Calculated properties

La₂HfRh₄Ge₃ (space group P4̄m2, no. 115), (100) plane strained biaxially by +2%, remaining dimensions unchanged by GGA-PBEsol -> electronic density of states near the Fermi level (within about 0.2 eV) 0.541 states/eV per atom, E(ε) − E(0) 13.50 meV per atom, mean in-plane stress (negative in compression) 5.578 GPa
K₃WF₈ (space group Cmc2₁, no. 36) by r²SCAN+U -> depth of the other spin channel's band edge below the valence band maximum 1.07 eV, onset of opposite-spin states above the bottom of the conduction band 0.59 eV